PBEsol gives a neutral Sc-site vacancy (8-fold site) in Sc₄IrCu₂Zn (R-3m) (32-atom cell) a density of states within about 0.4 eV of the Fermi level of 0.708 states/eV per atom.

r2SCAN predicts that the (01-12) surface of Lu2FeAl3 (R-3m) has a work function of 3.6 eV.

r²SCAN shifted to the HSE06 gap gives CeAcTaN₄ (Cmcm) a refractive index at long wavelengths of 3.23, an electronic permittivity of 10.5, a refractive index at 589 nm of 3.69, a birefringence at long wavelengths of 0.135, a birefringence at 589 nm of 0.679 and an onset of direct absorption at 1 per μm of 1.28 eV.

r2SCAN predicts that Y₃Rh₄B₄C₃ (I4/mmm) has a volume of 13 Å³/atom.

r2SCAN predicts that PrBi2O4Cl (P4/mmm) has an electron Frohlich coupling of 1.63, an electron polaron binding of 74 meV, an electron polaron mass of 0.41 m_e, a hole Frohlich coupling of 3.37, a hole polaron binding of 157 meV and a hole polaron mass of 2.8 m_e.

r2SCAN predicts that NbMoGa₆ (P4/mmm) (on the lattice of NbMoAl6) has a bulk modulus of 141 GPa.

r²SCAN with spin–orbit coupling gives Ca4Se3Cl2 (C2/m) a valence spin splitting of 0.00 meV, a valence spin splitting coefficient α of 0.00 eV Å, a conduction spin splitting of 0.00 meV and a conduction spin splitting coefficient α of 0.00 eV Å.

r²SCAN with HSE06 band edges predicts that the H interstitial in SrSc₂(SeO₃)₄ (P-1) has a transition level above valence band (+1/-1) of 3.24 eV and a transition level below conduction band (+1/-1) of 2.39 eV.

PBEsol gives PbGeSeO₆ (P312) (+1.5% uniaxial strain along [0001]) a calculated smallest direct gap of 2.102 eV.

r2SCAN predicts that Mg4Pd15Te (P4/mmm) has an electrons per atom (filled shells, Pd 4d) of 9.4, a band centre from the Fermi level (filled shells, Pd 4d) of -2.60 eV, an electrons per atom (filled shells, Te 5s) of 1.8, a band centre from the Fermi level (filled shells, Te 5s) of -12.33 eV, an electrons per atom (filled shells, Te 5p) of 3.8 and a band centre from the Fermi level (filled shells, Te 5p) of -5.48 eV.

r2SCAN predicts that Li₄Ca₅Pt₄ (I4/m) has an absorption of a small sphere in water (400 to 700 nm) of 28 μm²/μm³ and an absorption of a small sphere in water (700 to 1350 nm) of 6.8 μm²/μm³.

PBEsol predicts that Hf3PtS4Te4 (R3m) (on the lattice of Re3PtS4Te4) has a density of states within about 0.4 eV of the Fermi level of 0.318 states/eV per atom.

r2SCAN gives V2Ni6Pt (C2/m) a volume of 11 Å³/atom.

r²SCAN+rVV10 predicts that Pnma PtGe(001) on I-42m Cu2CdSiTe4(103) (remark: this method failed a lab check: work of separation) has a work of separation of 1.08 J/m².

r2SCAN gives chalcopyrite cadmium silicon arsenide an isochoric specific heat at 298 K of 0.313 J/(g K).

r2SCAN predicts that tantalum pentoxide (Cm) has a bulk over shear modulus of 1.89, a longitudinal sound speed of 5.55 km/s, a transverse sound speed of 3.09 km/s, a mean sound speed of 3.45 km/s, a Debye temperature of 439 K and a minimum lattice thermal conductivity of 1.2 W/(m K). In the lab, Ta2O5 (phase not stated) shows a longitudinal speed of sound of 4.8 km/s (textured sputtered film, surface acoustic waves) and a transverse speed of sound of 2.6 km/s (textured polycrystalline sputtered film).

r2SCAN predicts that Ti₇Ga₃ (C2/m) has a mean Bader basin volume (Ti) of 13.7 Å³ and a mean Bader basin volume (Ga) of 22.4 Å³.

r²SCAN+rVV10 predicts that Cs₂Ba₂Te₃ (R-3m) has a barrier to sliding of 5.61 meV/Å² and a barrier to sliding, at the harder gap if there are two of 5.61 meV/Å².

r2SCAN predicts that AgZnF₅ (P-1) has a mean electron mass of 3.20 m_e.

r2SCAN predicts that Mg₅Au₃In (P6₃/mcm) has a mean Bader basin volume (Mg) of 6.4 Å³, a mean Bader basin volume (Au) of 38.6 Å³ and a mean Bader basin volume (In) of 23.0 Å³.

r2SCAN gives CdGe₂O₅ (P-1) a shear modulus of 64.2 GPa, a Young's modulus of 167 GPa, a Poisson ratio of 0.30, a density of 6.24 g/cm³, a hydrostatic bulk modulus of 122 GPa and a universal anisotropy index of 1.7.

r²SCAN shifted to the HSE06 gap gives Sm₄N₂S₃ (C2/m) a refractive index at long wavelengths of 2.43, an electronic permittivity of 5.92, a refractive index at 589 nm of 2.59, a birefringence at long wavelengths of 0.045, a birefringence at 589 nm of 0.050 and an onset of direct absorption at 1 per μm of 3.04 eV.

r²SCAN with HSE06 band edges gives La substituting for Bi in Bi₂O₂(SeO₄) (Ccce) (in equilibrium with the phases into which the crystal would decompose) a formation energy with Fermi level at valence band top (charge +3) of -1.34 eV.

PBEsol gives Fe₂Ga₃ (P-3m1) a density of states within about 0.2 eV of the Fermi level of 0.708 states/eV per atom, a spin polarisation near the Fermi level of -57.91 %, a shear modulus (Hill average) of 61.15 GPa, a Young's modulus (Hill average) of 157.3 GPa, an elastic constant C11 of 205.9 GPa and an elastic constant C12 of 108.7 GPa.